First-principles data

formula; symmetry; functional; resistivity times mean free path along worst axis [×10⁻¹⁶ Ω m²]
MgCu2SbS4; No. 121; DFT (r2SCAN); 62.9
Pd5Sr2Si4; No. 64; DFT (r2SCAN); 35.4
Sr2LaPd4Sn3; P-4m2; DFT (r2SCAN); 73.7
Au2Cu8Pt; No. 71; DFT (r2SCAN); 12.3